compound  space group  theory  remark  result
maslovite (BiPtTe)  -  r2SCAN+rVV10  -  volume of the conventional unit cell 300.2 Å³; number of atoms in the cell 12
Ta₅V₃N₈  Amm2, #38  GGA-PBEsol  -  volume of the conventional unit cell 311.4 Å³; number of atoms in the cell 32
LiMo₂S₄F  P3̄m1, #164  r2SCAN+rVV10  -  volume of the conventional unit cell (Z = 2) 257.3 Å³
sodium hydride  Fm3̄m, #225  GGA-PBEsol  -  volume of the conventional unit cell (Z = 4) 110.2 Å³
NaPt3B2  P6/mmm  r²SCAN  -  volume of the conventional unit cell 84.18 Å³; number of formula units Z 1
HfTiWC₂  R3m, #160  SevenNet-0 (machine-learned potential)  -  volume of the conventional unit cell (hexagonal axes) 191.7 Å³; number of formula units Z 3
WRu2Ag  Fm-3m  r2SCAN+SOC  -  volume of the conventional unit cell (Z = 4) 238.1 Å³
Nb5Se8  P63/mmc  r2SCAN+rVV10  -  volume of the conventional unit cell 548.6 Å³; number of atoms in the cell 26
BZO  I4/mcm, #140  r²SCAN  -  volume of the conventional unit cell 297.6 Å³; number of formula units Z 4
magnesium metaborate  C2/c, #15  r²SCAN  -  volume of the conventional unit cell 219.0 Å³; number of formula units Z 4; volume per atom 7.820 Å³
GaAl3As3Sb  P3m1  r²SCAN  -  volume of the conventional unit cell 195.4 Å³; number of atoms in the cell 8; volume per atom 24.43 Å³
AuIn3P2Te2  P-4m2  r2SCAN+rVV10  -  volume of the conventional unit cell 231.8 Å³; number of atoms in the cell 8; volume per atom 28.98 Å³
BaHgSn  P6̄m2, #187  OFR2  -  volume of the conventional unit cell 99.84 Å³; number of formula units Z 1; volume per atom 33.28 Å³
Mn3FeCo4  P4/mmm  r²SCAN  -  volume of the conventional unit cell 91.84 Å³; number of atoms in the cell 8; volume per atom 11.48 Å³
IrRu₃  Imm2, #44  GGA-PBEsol  -  volume of the conventional unit cell (Z = 2) 108.0 Å³; volume per atom 13.50 Å³
neptunium trioxide  P4/mmm, #123  r²SCAN  -  volume of the conventional unit cell 405.4 Å³; number of formula units Z 2; volume per atom 50.67 Å³
AuAgZn₂  Fm3̄m, #225  GGA-PBE  -  volume of the conventional unit cell 256.2 Å³; number of formula units Z 4
silicon carbide  P3m1, #156  DFT-LDA  -  volume of the conventional unit cell 102.2 Å³; number of formula units Z 5
IrPt₈  I4/mmm, #139  optB88-vdW  -  volume of the conventional unit cell (18 atoms) 281.4 Å³
C₁₆H₂₆O₂S₂  P1̄, #2  r2SCAN+rVV10  -  volume of the conventional unit cell (46 atoms) 395.6 Å³
titanium orthosilicate  I4₁md, #109  MACE-MPA-0 (machine-learned potential)  -  volume of the conventional unit cell (24 atoms) 223.5 Å³
titanic chloride  P2₁/c, #14  r2SCAN+D3  -  volume of the conventional unit cell (Z = 4) 585.8 Å³
Pb₄Se₃Te  P4mm, #99  DFT-LDA  -  volume of the conventional unit cell 227.7 Å³; number of formula units Z 1
cubic double perovskite MgSr₂TeO₆  Fm3̄m, #225  GGA-PBE  -  volume of the conventional unit cell (Z = 4) 514.7 Å³
SnGe4SSe4  R3m  GGA-PBEsol  -  volume of the conventional unit cell (hexagonal axes) 668.2 Å³; number of formula units Z 3
InSbSe2Te  R3m  DFT-LDA  -  volume of the conventional unit cell (hexagonal axes) 398.4 Å³; number of formula units Z 3
YbPdZn  Pnma, #62  r²SCAN  -  volume of the conventional unit cell 231.0 Å³; number of atoms in the cell 12
Mg₈Mn  I4/mmm, #139  r²SCAN  -  volume of the conventional unit cell 389.5 Å³; number of formula units Z 2
Cr₃Co₄Ge₂  P3̄m1, #164  r²SCAN  doubtful  volume of the conventional unit cell 103.9 Å³; number of atoms in the cell 9
TlAg₃Te₂  C2/m, #12  GGA-PBE  -  volume of the conventional unit cell (Z = 4) 681.8 Å³
B₂NSb  P6̄m2, #187  vdW-DF2  doubtful: it relaxed to a cell whose proportions differ from the given one's by over 8%  volume of the conventional unit cell 75.21 Å³; number of atoms in the cell 4
Sn3SeSTe  C2/c  r²SCAN  -  volume of the conventional unit cell (24 atoms) 672.7 Å³